crystal	symmetry	theory	result
orthorhombic lanthanum(III) phosphate	Cmcm	DFT-r2SCAN	cell volume 336.2 Å³; number of atoms in the cell 24
trigonal S1 Sb2 Sn2 Te4	P$\bar{3}$m1	DFT-HSE06	cell volume 284.3 Å³; number of formula units Z 1
tetragonal Al2 Ni1 Ru1	P4/mmm	DFT-r2SCAN	cell volume (Z = 1) 50.36 Å³; volume per atom 12.59 Å³
orthorhombic Ir1 N3 Sr2	Immm	rev-vdW-DF2	cell volume 189.8 Å³; number of atoms in the cell 12
trigonal Ba4 Ca4 F19 H5 Sr4	P3m1	DFT-HSE06	cell volume (Z = 1) 602.3 Å³
monoclinic As1 Co1 P1	P2$_{1}$	PET-OMat-S (machine-learned potential)	cell volume 173.0 Å³; number of atoms in the cell 12
orthorhombic Au5 Zn4	Immm	DFT-r2SCAN	cell volume 287.6 Å³; number of formula units Z 2
hexagonal Cr1 Mn2 Pd13 Zr2	P$\bar{6}$2m	DFT-r2SCAN	cell volume (18 atoms) 277.9 Å³